First-principles data

We ran r2SCAN on intermetallic Nd11Au4In9 (space group No. 65) and found that its conventional cell volume (48 atoms) is 1312 Å³.